melt-quenched amorphous Zr0.52Al0.24Si0.19Hf0.05O1.02N0.57 | r²SCAN+rVV10 (remark: a learned potential made the glass) | density (d): 4.897 g cm⁻³ | Young's modulus E: 161.182 GPa | cation coordination number (mean): 5.329 | mean bond distance: 2.033 angstrom | energy of formation: -2.673 eV per atom
a-Mo0.5Co0.3Ni0.2 | r2SCAN (remark: a learned potential made the glass) | density (d): 9.698 g cm⁻³ | average coordination number: 12.523 | mean bond distance: 2.677 angstrom | energy of formation: 0.221 eV per atom
Ti6Au3Tl (space group P-6m2) | r²SCAN+rVV10 | theoretical density: 10.06 g cm⁻³ | ΔE vs. competing phases: 349 meV/atom | cohesive energy: 4.33 eV per atom | DOS at the Fermi level: 0.59 per eV per atom
Ir5Cu (space group P4/mmm) | r2SCAN | theoretical density: 20.39 g cm⁻³ | average distance from each atom to its closest neighbor: 2.674 angstrom | unit-cell edge length a: 2.721 angstrom | unit-cell parameter c: 11.27 angstrom | mean distance between the iridium site and the 12 closest atoms: 2.705 angstrom